DFT results

hexagonal Pt2NiMg3Y3 (#189) by r2SCAN → field gradient Vzz (Y) 3.26 ×10²¹ V/m², field gradient's asymmetry (Y) 0.27, field gradient Vzz (Mg) 0.50 ×10²¹ V/m², field gradient's asymmetry (Mg) 0.89, quadrupole coupling size (Mg) 2.43 MHz, highest NQR line (Mg) 0.653 MHz
tetragonal AgPd9Fe2 (#123) by r2SCAN → field gradient Vzz (Fe) -0.42 ×10²¹ V/m², field gradient's asymmetry (Fe) 0.00, field gradient Vzz (Ag) 1.43 ×10²¹ V/m², field gradient's asymmetry (Ag) 0.00
tetragonal Zn2RaAs2 (#139) by r2SCAN → field gradient Vzz (Ra) -6.36 ×10²¹ V/m², field gradient's asymmetry (Ra) 0.00, field gradient Vzz (Zn) -0.36 ×10²¹ V/m², field gradient's asymmetry (Zn) 0.00, quadrupole coupling size (Zn) 1.06 MHz, highest NQR line (Zn) 0.319 MHz
tetragonal Ir5Sc2SiB2 (#127) by r2SCAN → field gradient Vzz (Sc) 2.13 ×10²¹ V/m², field gradient's asymmetry (Sc) 0.36, quadrupole coupling size (Sc) 11.3 MHz, highest NQR line (Sc) 2.40 MHz, field gradient Vzz (Si) 1.80 ×10²¹ V/m², field gradient's asymmetry (Si) 0.00
tetragonal Sc2Pr2BaO7 (#136) by r2SCAN → field gradient Vzz (Ba) -9.78 ×10²¹ V/m², field gradient's asymmetry (Ba) 0.63, quadrupole coupling size (Ba) 55.8 MHz, highest NQR line (Ba) 29.7 MHz, field gradient Vzz (Sc) 2.39 ×10²¹ V/m², field gradient's asymmetry (Sc) 0.36
PdPt14Al (Amm2) by r2SCAN → field gradient Vzz (Pd) 2.80 ×10²¹ V/m², field gradient's asymmetry (Pd) 0.07, quadrupole coupling size (Pd) 44.7 MHz, highest NQR line (Pd) 13.4 MHz, field gradient Vzz (Al) -0.51 ×10²¹ V/m², field gradient's asymmetry (Al) 0.77
monoclinic La2OC2N4 (#15) by r2SCAN → field gradient Vzz (O) -0.98 ×10²¹ V/m², field gradient's asymmetry (O) 0.15, quadrupole coupling size (O) 0.609 MHz, highest NQR line (O) 0.182 MHz
tetragonal CoFeTi2Sb2 (#115) by r2SCAN → field gradient Vzz (Co) -0.95 ×10²¹ V/m², field gradient's asymmetry (Co) 0.00, quadrupole coupling size (Co) 9.67 MHz, highest NQR line (Co) 2.07 MHz, field gradient Vzz (Sb) -2.69 ×10²¹ V/m², field gradient's asymmetry (Sb) 0.51